[r2SCAN+U] Ba2Sr6AlV3O16 (space group P-1) (remark: the magnetic order is undecided): total magnetic moment = 2.00 μB per formula unit
[r²SCAN] TaFe4P2 (space group #136): net moment = 8.52 μB/formula unit
[PBE] CaPdIn2 (space group #63): total magnetic moment per formula unit = 0.00 μB
[r²SCAN] BaSm2WON4 (space group I4/mcm) (remark: 4f moments left out): magnetic moment per formula unit = 0.00 μB